Simulation summary

Al<sub>3</sub>MoO<sub>6</sub> in R3 was studied in r²SCAN+U, where its cell volume (hexagonal axes, 30 atoms) equals 282.3 Å³ and its volume per atom equals 9.410 Å³.

Within LDA, Cs<sub>2</sub>SnGeCl<sub>6</sub> in Pm is found to have a cell volume (10 atoms) of 308.1 Å³ and a volume per atom of 30.81 Å³.

Within r2SCAN, ThGa<sub>3</sub> in P6<sub>3</sub>/mmc is found to have a cell volume (Z = 2) of 164.5 Å³ and a volume per atom of 20.56 Å³.

Cd4S3Se in Pmm2 was studied in PBE, where its cell volume equals 215.2 Å³, its number of formula units Z equals 1 and its volume per atom equals 26.90 Å³.

TiMo<sub>6</sub> in Fmmm was studied in PET-OMat-S (machine-learned potential), where its cell volume equals 443.3 Å³ and its number of formula units Z equals 4.

Ru<sub>2</sub>VO<sub>6</sub> in P4<sub>2</sub>/mnm was studied in PBEsol, where its cell volume equals 180.2 Å³ and its number of formula units Z equals 2.

NiAs-type magnesium selenide was studied in AM05, where its cell volume (Z = 2) equals 83.27 Å³.

Li2GeSSe2 in Cmc21 was studied in r2SCAN, where its cell volume (Z = 4) equals 544.6 Å³.

2H-cadmium iodide was studied in LDA, where its cell volume (3 atoms) equals 100.9 Å³ and its volume per atom equals 33.63 Å³.

Within SevenNet-l3i5 (machine-learned potential), Sr<sub>2</sub>CaMgO<sub>4</sub> in I-4m2 is found to have a cell volume (Z = 2) of 239.1 Å³ and a volume per atom of 14.94 Å³.

Within PBEsol, Ga<sub>2</sub>PSb in R3m is found to have a cell volume (hexagonal axes) of 290.2 Å³, a number of atoms in the cell of 12 and a volume per atom of 24.18 Å³.

ZrReSn<sub>2</sub>S<sub>8</sub> in C2/m was studied in r2SCAN, where its cell volume (24 atoms) equals 556.6 Å³.

Y<sub>2</sub>Ir<sub>3</sub>Cu in P4<sub>3</sub>32 was studied in r2SCAN, where its cell volume equals 417.1 Å³ and its number of atoms in the cell equals 24.

Within r2SCAN, LiRh<sub>2</sub>Si<sub>2</sub> in P4/mbm is found to have a cell volume (Z = 2) of 133.7 Å³.

Within MACE-MPA-0 (machine-learned potential), NiSe (nickel selenide) in Cmcm is found to have a cell volume of 124.7 Å³ and a number of atoms in the cell of 8.

Al<sub>5</sub>P<sub>2</sub>As<sub>3</sub> in R3m was studied in GFN1-xTB (tight binding), where its cell volume (hexagonal axes) equals 645.9 Å³ and its number of formula units Z equals 3.

Within r²SCAN+rVV10, RbSbCl<sub>2</sub>F<sub>2</sub> in P2/c is found to have a cell volume of 289.1 Å³ and a number of formula units Z of 2.

Within r²SCAN+U, V<sub>4</sub>Mo<sub>2</sub>O<sub>13</sub> in C2/m is found to have a cell volume (38 atoms) of 465.1 Å³ and a volume per atom of 12.24 Å³.

Within PET-MAD-S 1.6 (machine-learned potential), Ta<sub>2</sub>NbN<sub>3</sub> in P-62m is found to have a cell volume of 68.51 Å³ and a number of formula units Z of 1.

Within LDA, Cu (copper) in I4/mmm is found to have a cell volume (2 atoms) of 21.76 Å³ and a volume per atom of 10.88 Å³.

Within HSE06, TaPd<sub>3</sub> in Pmmn is found to have a cell volume of 121.2 Å³, a number of atoms in the cell of 8 and a volume per atom of 15.15 Å³.

MgPd<sub>7</sub>Au<sub>4</sub> in P-1 was studied in r2SCAN, where its cell volume equals 190.2 Å³, its number of formula units Z equals 1 and its volume per atom equals 15.85 Å³.

WVO<sub>4</sub> in Cmmm was studied in PET-OMat-S (machine-learned potential) (remark: doubtful: it relaxed to a cell whose proportions differ from the given one's by over 8%), where its cell volume (12 atoms) equals 137.7 Å³.

Within MACE-MPA-0 (machine-learned potential), Mn<sub>6</sub>Zn<sub>2</sub>BN in P4/mmm is found to have a cell volume of 115.3 Å³ and a number of formula units Z of 1.

Within r2SCAN, Zr<sub>4</sub>Nb<sub>5</sub>MoAl<sub>2</sub> in Amm2 is found to have a cell volume (24 atoms) of 462.7 Å³.

Within EAM (force field), Al<sub>4</sub>W<sub>2</sub>Mo<sub>3</sub> in P-3m1 is found to have a cell volume (9 atoms) of 147.5 Å³ and a volume per atom of 16.39 Å³.

Lu2ScInN in P4/mmm was studied in r2SCAN, where its cell volume equals 97.59 Å³ and its number of formula units Z equals 1.

Within LDA, In<sub>4</sub>C<sub>2</sub>SSe in I-4 is found to have a cell volume of 326.7 Å³, a number of atoms in the cell of 16 and a volume per atom of 20.42 Å³.

Within r²SCANh, Mg7CdZn16S24 in Pm is found to have a cell volume of 992.6 Å³ and a number of formula units Z of 1.

CuRu<sub>2</sub>O<sub>6</sub> in P321 was studied in r2SCAN, where its cell volume equals 269.7 Å³, its number of formula units Z equals 3 and its volume per atom equals 9.990 Å³.

Within SCAN, HfZrSe<sub>4</sub> in Cmmm is found to have a cell volume of 313.1 Å³, a number of atoms in the cell of 12 and a volume per atom of 26.09 Å³.

Sc<sub>2</sub>S<sub>2</sub>Te in P-3m1 was studied in r²SCAN+D3(BJ)+SOC, where its cell volume (Z = 1) equals 112.7 Å³.